DFT results

At the r2SCAN level, Hf<sub>2</sub>K<sub>5</sub>F<sub>13</sub> (#12) shows a volume of the unit cell (Z = 2) of 673.2 Å³.
According to r2SCAN, MgBe3TeSe3 (Pmn21) has a volume of the unit cell (16 atoms) of 329.9 Å³.
At the EAM (force field) level, NiMg<sub>2</sub> (#225) shows a volume of the unit cell of 265.8 Å³, a number of atoms in the cell of 12 and a volume per atom of 22.15 Å³.
At the PET-OMat-S (machine-learned potential) level, Cr<sub>2</sub>V (#139) shows a volume of the unit cell (Z = 2) of 72.37 Å³ and a volume per atom of 12.06 Å³.
At the CHGNet 0.3.0 (machine-learned potential) level, VTa<sub>3</sub> (#10) shows a volume of the unit cell (4 atoms) of 68.57 Å³ and a volume per atom of 17.14 Å³.
According to r2SCAN+rVV10, UMgCl<sub>6</sub> (#12) has a volume of the unit cell (16 atoms) of 424.3 Å³ and a volume per atom of 26.52 Å³.
At the r2SCAN+rVV10 level, PdCsHBr<sub>6</sub> (#2) shows a volume of the unit cell of 275.8 Å³ and a number of formula units Z of 1.
According to PET-OMat-S (machine-learned potential), CoAlNbTi<sub>3</sub> (#38) has a volume of the unit cell (24 atoms) of 376.3 Å³ and a volume per atom of 15.68 Å³.